According to r²SCAN+rVV10, Cu$_{2}$Mo(NH$_{3}$)$_{4}$(CN)$_{8}$ in No. 43 has a μ$_{0M}$ of 0.057 T.